Simulation summary

Crystal; Symmetry; Theory; Resistivity at 300 K [μΩ cm]; lab value
W3TaGeSi7; P4mm; PBEsol; 19.0; -
NdCo2In; Pmma; PBEsol; 47.0; -
cubic zirconium carbide; -; r2SCAN; 18.0; resistivity = 63.4 μΩ cm (fcc)
Y2Zr3Si4; P21/c; r2SCAN; 77.7; -